DFT results

Calculations on Dy2Co(SO4)2(TeO3)2 in P-1 (at 300 K) with r2SCAN+U yield a cubic-to-harmonic force ratio in percent at classical thermal displacements of 14.
With r²SCAN, we obtain for SrHfGe2O7 in C2 (at 300 K) a cubic-to-harmonic force ratio in percent at classical thermal displacements of 15, a percent of heat-carrying phonon scattering due to four-phonon processes of 14 and an off-diagonal contribution to lattice thermal conductivity in percent of 10.
Calculations on La2TeF4 in R-3m (at 300 K) with r²SCAN yield a cubic-to-harmonic force ratio in percent at classical thermal displacements of 16, a percent of heat-carrying phonon scattering due to four-phonon processes of 8 and an off-diagonal contribution to lattice thermal conductivity in percent of 10.
With r2SCAN+rVV10, we obtain for Ba2GeTe2S2 in P21/m (at 600 K) a cubic-to-harmonic force ratio in percent at classical thermal displacements of 28, a percent of heat-carrying phonon scattering due to four-phonon processes of 17 and an off-diagonal contribution to lattice thermal conductivity in percent of 19.
With r²SCAN, we obtain for Ca3Al3SbSi2O14 in P321 (at 300 K) a cubic-to-harmonic force ratio in percent at classical thermal displacements of 14, a percent of heat-carrying phonon scattering due to four-phonon processes of 21 and an off-diagonal contribution to lattice thermal conductivity in percent of 40.
With r²SCAN, we obtain for BiMg2InO6 in R3 (at 300 K) a cubic-to-harmonic force ratio in percent at classical thermal displacements of 16, a percent of heat-carrying phonon scattering due to four-phonon processes of 3 and an off-diagonal contribution to lattice thermal conductivity in percent of 2.
Calculations on CaTiO3 in P21/c (at 600 K) with r²SCAN yield a cubic-to-harmonic force ratio in percent at classical thermal displacements of 20, a percent of heat-carrying phonon scattering due to four-phonon processes of 13 and an off-diagonal contribution to lattice thermal conductivity in percent of 35.
Calculations on Bi3InMo2O12 in C2/c (at 300 K) with r²SCAN yield a cubic-to-harmonic force ratio in percent at classical thermal displacements of 14, a percent of heat-carrying phonon scattering due to four-phonon processes of 11 and an off-diagonal contribution to lattice thermal conductivity in percent of 30.
Calculations on KHf2(PO4)3 in R-3c (at 300 K) with r²SCAN yield a cubic-to-harmonic force ratio in percent at classical thermal displacements of 13.
Calculations on RbEuO2 in R-3m (at 600 K) with r²SCAN yield a cubic-to-harmonic force ratio in percent at classical thermal displacements of 26, a percent of heat-carrying phonon scattering due to four-phonon processes of 20 and an off-diagonal contribution to lattice thermal conductivity in percent of 6.
With r2SCAN+U, we obtain for Sr3LaMn2W2O12 in P1 (at 600 K) a cubic-to-harmonic force ratio in percent at classical thermal displacements of 24, a percent of heat-carrying phonon scattering due to four-phonon processes of 12 and an off-diagonal contribution to lattice thermal conductivity in percent of 39.
With r2SCAN+rVV10, we obtain for alpha-SnSe in Pnma (at 300 K) a cubic-to-harmonic force ratio in percent at classical thermal displacements of 22, a percent of heat-carrying phonon scattering due to four-phonon processes of 16 and an off-diagonal contribution to lattice thermal conductivity in percent of 4.